DFT results

1. tetragonal Ag2InAlSe4 [I-4]: DFT (PBEsol) lowest optical phonon frequency at Γ (imaginary shown as negative) 24.94 1/cm, average κL at 300 K 1.057 W/mK, lattice contribution to the thermal conductivity normal to the c axis at 300 K 1.116 W/mK, isotopically pure lattice thermal conductivity κ_pure at 300 K, averaged over x, y and z 1.059 W/mK
2. rhombohedral SnB2TiO6 [R-3]: DFT (r2SCAN) lowest optical phonon frequency at Γ (imaginary shown as negative) -81.70 1/cm
3. orthorhombic MgZnSSe [Pmm2], P = 1 GPa: DFT (PBEsol) lowest optical phonon frequency at Γ (imaginary shown as negative) 71.73 1/cm, average κL at 300 K 13.36 W/mK, isotopically pure lattice thermal conductivity κ_pure at 300 K, averaged over x, y and z 14.05 W/mK
4. monoclinic Au4Ag2In3 [C2/m]: DFT (r2SCAN) lowest optical phonon frequency at Γ (imaginary shown as negative) 31.53 1/cm
5. monoclinic Cu2Al [C2/m], keeping the Ag2Al lattice: PET-MAD-S 1.6 (machine-learned potential) lowest optical phonon frequency at Γ (imaginary shown as negative) 52.76 1/cm
6. HfTaNbC2 [Imm2], -1% biaxial strain in the (001) plane: MACE-MPA-0 (machine-learned potential) lowest optical phonon frequency at Γ (imaginary shown as negative) 112.7 1/cm
7. rhombohedral Bi3InS6 [R3m], biaxially strained by +1.5% in the (0001) plane: PET-MAD-S 1.6+D3(BJ) (machine-learned potential) lowest optical phonon frequency at Γ (imaginary shown as negative) 20.09 1/cm
8. orthorhombic Co2RhNi3Mg6 [Immm], biaxially strained by +1% in the (001) plane: PET-MAD-S 1.6 (machine-learned potential) lowest optical phonon frequency at Γ (imaginary shown as negative) 66.89 1/cm
9. tetragonal CuAlSnSe4 [I-4], biaxially strained by -1% in the (001) plane: DFT-LDA lowest optical phonon frequency at Γ (imaginary shown as negative) 67.45 1/cm
10. Pb2SnGeP4 [I-4], on the lattice of Cd2SnGeP4: DFT (r2SCAN) lowest optical phonon frequency at Γ (imaginary shown as negative) -99.30 1/cm
11. rhombohedral calcium nitride bromide (Ca2NBr) [R-3m]: DFT (r2SCAN) lowest optical phonon frequency at Γ (imaginary shown as negative) 99.22 1/cm, average κL at 300 K 5.518 W/mK, lattice contribution to the thermal conductivity normal to the c axis at 300 K 6.466 W/mK, lattice thermal conductivity parallel to c (300 K) 3.623 W/mK, isotopically pure lattice thermal conductivity κ_pure at 300 K, averaged over x, y and z 5.604 W/mK
12. tetragonal ZrSnO4 [I-4m2], biaxially strained by +2.4% in the (001) plane: DFT (PBEsol) lowest optical phonon frequency at Γ (imaginary shown as negative) 133.5 1/cm, average κL at 300 K 17.35 W/mK, lattice contribution to the thermal conductivity normal to the c axis at 300 K 20.57 W/mK, isotopically pure lattice thermal conductivity κ_pure at 300 K, averaged over x, y and z 17.67 W/mK
13. cubic perovskite strontium ferrate(IV), uniaxial [001] strain of +4.5%: DFT (PBEsol) lowest optical phonon frequency at Γ (imaginary shown as negative) 142.7 1/cm
14. orthorhombic osmium tetraphosphide (OsP4) [C2221]: LDA+U lowest optical phonon frequency at Γ (imaginary shown as negative) 130.0 1/cm
15. orthorhombic TiTaAl4 [Amm2]: DFT (PBEsol) lowest optical phonon frequency at Γ (imaginary shown as negative) 168.0 1/cm, λep 0.299, electron mean free path at 300 K 9.041 nm
16. monoclinic CsMgAuSe2 [P2/c]: DFT (r2SCAN) lowest optical phonon frequency at Γ (imaginary shown as negative) 32.75 1/cm, ε∞ (isotropic average) 4.658, polarization-averaged long-wavelength refractive index 2.158